{"formula": "ZnIrSc", "sg": "Cmcm", "xc": "r2SCAN", "plasma energy [eV]": 4.18, "Fermi velocity vF (rms) [×10⁵ m/s]": 4.57, "electrical resistivity times electron MFP [×10⁻¹⁶ Ω m²]": 15.1, "minimum plasma energy ħω_p [eV]": 3.28, "Drude plasma energy (maximum over directions) [eV]": 5.02, "product of resistivity and electron mean free path along the most favourable axis [×10⁻¹⁶ Ω m²]": 12.2}
{"formula": "ZrRh2Ge", "sg": "Cmcm", "xc": "r2SCAN", "plasma energy [eV]": 3.74, "Fermi velocity vF (rms) [×10⁵ m/s]": 4.12, "electrical resistivity times electron MFP [×10⁻¹⁶ Ω m²]": 15.4, "minimum plasma energy ħω_p [eV]": 3.11, "Drude plasma energy (maximum over directions) [eV]": 4.73, "product of resistivity and electron mean free path along the most favourable axis [×10⁻¹⁶ Ω m²]": 9.85}